Computed values

SrMgO4 in C2 by DFT-r2SCAN → frequency of the lowest Γ-point optical mode (negative values denote imaginary frequencies) 150.1 cm-1, mean electronic dielectric constant ε_∞ 3.128, long-wavelength index of refraction (isotropic average) 1.769